Computed values

Formula  Space group  Functional  Result
W2Rb2O7  P-1  r²SCAN  cell volume V 387.0 Å³; number of formula units Z 2; volume per atom 17.59 Å³
GaAlSi2O6  P31m  rMS-RPBEl  cell volume V 116.8 Å³; number of formula units Z 1
Zn2Fe5V3  R3m  r²SCAN  cell volume V (hexagonal axes, 30 atoms) 380.7 Å³
Ni3Co2Si10  I4/mmm  GGA-PBE  cell volume V (30 atoms) 390.8 Å³
CdZnHg2Te4  I-42m  SevenNet-l3i5 (machine-learned potential)  cell volume V 556.8 Å³; number of formula units Z 2
Sr2As  R-3m  optB86b-vdW  cell volume V (hexagonal axes) 386.8 Å³; number of formula units Z 3; volume per atom 42.98 Å³
CsCl-type AgLa  Pm-3m  GGA-PBEsol  cell volume V 52.78 Å³; number of formula units Z 1
Ga2Fe3Ag3O3F12  R32  r²SCAN  cell volume V (hexagonal axes, 69 atoms) 926.7 Å³
Al2GaP3  Imm2  GFN1-xTB (tight binding)  cell volume V 260.9 Å³; number of atoms in the cell 12
rhombohedral double perovskite TaBiBa2O6  -  r²SCAN+rVV10  cell volume V (hexagonal axes) 468.6 Å³; number of atoms in the cell 30
RhVO4  Cmcm  HSE  cell volume V 287.5 Å³; number of formula units Z 4
CuPdSrGe2  I-4m2  HSE  cell volume V 193.8 Å³; number of atoms in the cell 10; volume per atom 19.38 Å³
simonite (HgTlAs3S6)  -  r²SCAN+rVV10  cell volume V (Z = 4) 1095 Å³
AlCuTa2  I4/mmm  GGA-PBEsol  cell volume V 123.2 Å³; number of atoms in the cell 8
NiCo2  Pnma  SevenNet-0 (machine-learned potential)  cell volume V (12 atoms) 130.7 Å³
BiBa4P2  I-42d  r²SCAN+rVV10  cell volume V 1007 Å³; number of formula units Z 4